First-principles data

We ran r²SCAN on AuSnSb (C2) and found that its unit cell volume (12 atoms) is 345.1 Å³.
When orthorhombic ZrNb₂TiSi₄ (Pmm2, no. 25) is calculated with PET-OMat-S (machine-learned potential) (remark: doubtful: this method may have relaxed the cell to another structure than the given one), the cell volume V is 131.1 Å³, the number of formula units Z is 1 and the volume per atom is 16.39 Å³.
When trigonal S (sulfur) (P3₁21, no. 152) is calculated with LDA, the unit cell volume (3 atoms) is 62.52 Å³.
When CrB-type ScSi (Cmcm) is calculated with HISS, the cell volume is 142.7 Å³ and the number of formula units Z is 4.
We ran PET-OMat-S (machine-learned potential) on trigonal CaMg₂PAs (P3m1, no. 156) and found that its conventional cell volume (Z = 1) is 113.8 Å³.
When monoclinic Ca₂Pt₂SiGe (P2₁, no. 4) is calculated with r²SCAN, the volume of the unit cell is 262.1 Å³, the number of formula units Z is 2 and the volume per atom is 21.85 Å³.
When trigonal SnSi₅ (P3̄m1, no. 164) is calculated with PET-OMAD-S (machine-learned potential), the volume of the conventional unit cell (12 atoms) is 265.5 Å³.
When monoclinic In₂Ga₄PSb₃As₂ (Pm, no. 6) is calculated with PBE, the conventional cell volume is 338.7 Å³ and the number of atoms in the cell is 12.